compound  symmetry  method  result
TaRhCu4  No. 216  r2SCAN  unit cell volume 301.7 Å³; number of formula units Z 4
Cu2Al3Se  R-3m  r2SCAN  unit cell volume (hexagonal axes, 36 atoms) 616.0 Å³; volume per atom 17.11 Å³
Al3PO7  No. 160  PBEsol  volume of the conventional unit cell (hexagonal axes) 336.6 Å³; number of atoms in the cell 33
SnSb  No. 160  rVV10  cell volume (hexagonal axes) 434.6 Å³; number of atoms in the cell 12
AsSbCl3I3  No. 143  r²SCAN+D3(BJ)  volume of the conventional unit cell (8 atoms) 300.5 Å³
NiAl3  No. 194  LDA  unit cell volume (Z = 2) 110.8 Å³
NbMo  No. 221  LDA  unit cell volume 31.94 Å³; number of atoms in the cell 2; volume per atom 15.97 Å³
NaBiSn2O6  No. 12  HSE06  unit cell volume 332.0 Å³; number of formula units Z 2; volume per atom 16.60 Å³
Nb2GaC MAX phase  No. 194  r²SCAN+SOC  unit-cell volume 115.5 Å³; number of atoms in the cell 8
Mg2CuNiGe2  No. 72  PBEsol  volume of the unit cell (Z = 4) 380.1 Å³; volume per atom 15.84 Å³
RbAg2Cl3  No. 71  r²SCAN+D3(BJ)  unit cell volume (Z = 2) 310.7 Å³
CsCu2I3  No. 63  r²SCAN+D4  conventional cell volume 832.3 Å³; number of formula units Z 4